Simulation summary

SG4 gives Au2CdSiSe2Te2 (Fmm2) a conventional cell volume of 873.8 Å³ and a number of atoms in the cell of 32.